Simulation summary

[r²SCAN] InZn3Ag4 (Immm): resistivity–mean free path product along the worst axis = 16.0 ×10⁻¹⁶ Ω m²
[HSE06+SOC] SiAsS3 (C2/m), holes: S at carrier concentration 1e+18 cm⁻³ and T = 600 K = 693 uV/K, S at carrier concentration 1e+19 cm⁻³ and T = 600 K = 495 uV/K, S at carrier concentration 1e+20 cm⁻³ and T = 600 K = 298 uV/K, S at carrier concentration 1e+21 cm⁻³ and T = 600 K = 114 uV/K
[r²SCAN] SnNi9Zr2 (P4/mmm): mean atomic volume = 12.7 Å^3/atom
[HSE06+SOC] boron nitride (Fmm2), electron carriers: maximum PF/τ at 300 K = 5.4 ×10¹⁰ W/(m K² s), maximum PF/τ at 600 K = 15 ×10¹⁰ W/(m K² s), maximum PF/τ at 900 K = 28 ×10¹⁰ W/(m K² s)
[r²SCAN] ZnPtRh2 (Cm): DOS at the Fermi level (SOC included) = 0.82 per eV per atom, E_coh with spin-orbit coupling = 4.52 eV per atom
[r2SCAN+SOC] AuLaBaTeSe2 (Cmcm): undoped Seebeck coefficient at 900 K = 0 uV/K
[r2SCAN+SOC] VTiI6 (P-31m): mL(V) with spins along the c direction = 0.017 μ_B, mL(I) with spins along the c direction = 0.001 μ_B
[revTPSS] manganous iodide (P-3m1) (remark: it relaxed far from the starting structure): Mn spin magnetic moment ms = 4.45 μ_B [experiment: ordered moment = 4.6 μB (trigonal, for Mn, 1.3 K)]
[r²SCAN] AlPt6Ba2As (R-3m) (remark: metallic, and in good metals electrons carry most of the heat): ratio of bulk to shear moduli (K/G) = 3.82, speed of sound (longitudinal) = 3.60 km s⁻¹, transverse acoustic velocity = 1.59 km s⁻¹, Debye sound velocity vD = 1.79 km s⁻¹, ΘD = 191 K, minimal lattice thermal conductivity (k_min) = 0.48 W m-1 K-1
[HSE] 4H-SiC (P63mc), N on C's site next to O on C's site: metastable (1+/0) defect level above the top of the valence band = 2.95 eV, metastable (1+/0) defect level below the bottom of the conduction band = 0.19 eV, metastable (0/1−) defect level above the top of the valence band = 2.80 eV, metastable (0/1−) defect level below the bottom of the conduction band = 0.34 eV
[r²SCAN] BaAgGaF6 (P312): shortest Ga–F distance = 1.90 Å, shortest Ag–F distance = 2.42 Å, shortest Ba–F distance = 2.62 Å
[GGA-PBEsol] Al2AgNiRu (I4mm), (001) plane strained biaxially by +0.75%: electronic density of states near the Fermi level (within about 0.2 eV) = 0.406 states/eV per atom, directionally averaged bare plasma frequency = 4.979 eV, ħω_p,ab = 5.168 eV, unscreened plasma frequency along c = 4.579 eV, (ρλ)_avg over directions = 11.69 10⁻¹⁶ Ω m², ab-plane ρ × λ = 10.39 10⁻¹⁶ Ω m²
[HSE] Ir4BSi (C2/m): mean atomic volume = 13.5 Å^3/atom
[r2SCAN+SOC] Rh2CaO6 (P-31m): Rh orbital magnetic moment (spin quantization axis along [120]) = 0.048 μ_B
[PBEsol+D3] trilithium arsenide (P63/mmc): ΔHf = -0.76 eV per atom [experiment: formation enthalpy = -340 kJ/mol]
[r²SCAN] TiMnLa2S6 (P21/c): phonon cutoff frequency = 362 cm-1, ωLO,max at Γ = 362 cm-1, average phonon frequency ⟨ω⟩ = 186 cm-1, Debye temperature from the mean phonon frequency = 356 K, largest phonon DOS gap = 0 cm-1, zero-point energy (ZPE) = 34.5 meV per atom
[HSE] c-Zr3N4 (I-43d), (110) surface, ending in half a plane of Zr over ZrN, from the bulk band edges: surface ionization potential = 3.22 eV
[r²SCAN] double perovskite TaNdSr2O6, (100) face (remark: on (100), next to Nd and O): EFS(H2 dissociation, adjacent fragments, r²SCAN) = -0.52 eV
[r²SCAN] VNiRhIr (Pmmm): vanadium 3d occupation number per atom = 3.8, V 3d-band center vs. EF (occupied states) = -2.83 eV, nickel 3d occupation number per atom = 8.7, Ni 3d-band center vs. EF (occupied states) = -2.30 eV, rhodium 4d occupation number per atom = 8.3, Rh 4d-band center vs. EF (occupied states) = -3.40 eV
[r2SCAN+SOC] Pt8Co2Fe (C2/m): spin magnetisation = 0.76 T
[HSE] Na4MoO5 (I4): calculated band gap = 4.41 eV
[r²SCAN] Ag2Mg3Ca2 (C2/m): shear elastic modulus = 20.8 GPa, E = 53.2 GPa, Poisson's ratio σ = 0.28, volumetric mass density = 3.54 g cm⁻³, bulk modulus = 40.1 GPa, universal elastic anisotropy index = 0.85
[r2SCAN+rVV10] Ru5Si3(010) on Cu(100), coincidence cell 4: interfacial work of separation = 3.39 J/m2, shortest nearest-neighbor distance across the interface = 2.29 Å, CPD = -0.0157 eV
[r2SCAN with HSE06 band edges] enargite-type Cu3SbS4, Mg incorporated on the Cu sublattice, 4b (0.25 0.33 0.5), allowed μi giving the lowest defect E_form (remark: further charges may be stable): formation energy (EF = Eg/2) = 0.61 eV
[GGA-PBEsol] Mn2OsSi (F-43m) (remark: not the ground state; without LO-TO splitting): highest optical phonon frequency at Γ = 334 cm-1
[r2SCAN+rVV10] ZnCO3(10-14) on CdO(100): interfacial work of separation = 0.59 J/m2, shortest nearest-neighbor distance across the interface = 1.99 Å, interface dipole barrier = 0.87 eV
[rev-vdW-DF2] C2ONCl (P-1): volumetric mass density = 1.68 g cm⁻³, energy relative to competing phases = 409 meV per atom
[GGA-PBEsol] LiPd2Ca2 (Immm): electronic density of states near the Fermi level (within about 0.2 eV) = 0.383 states/eV per atom, shear modulus (VRH average) = 24.65 GPa, VRH-averaged elastic modulus E = 64.32 GPa, directionally averaged bare plasma frequency = 4.917 eV, (ρλ)_avg over directions = 14.94 10⁻¹⁶ Ω m², VRH Poisson's ratio = 0.304
[DFT-LDA] C7H8N4Se (P21) (remark: doubtful): direction-averaged hole mass mh (harmonic mean) = 3.441 m_e
[r2SCAN+rVV10] Ca2SnSe3 (P-3m1), (10-11) surface, ending in half a plane of Sn over Se: scalar surface stress ½ Tr f (positive if tensile) = 0.6 N/m
[r²SCAN] Zn2Ni9W (P4/mmm): W 5d projected DOS at the Fermi level (states/eV per W atom) = 0.36, Ni 3d projected DOS at the Fermi level (states/eV per Ni atom) = 0.51, Zn 3d projected DOS at the Fermi level (states/eV per Zn atom) = 0.010
[r2SCAN+rVV10 and r2SCAN] germanous oxide (Pmn21): C11 = 161 GPa, C12 = 9.6 GPa, C13 = 54.2 GPa, C22 = 32.0 GPa, C23 = 5.5 GPa, C33 = 105 GPa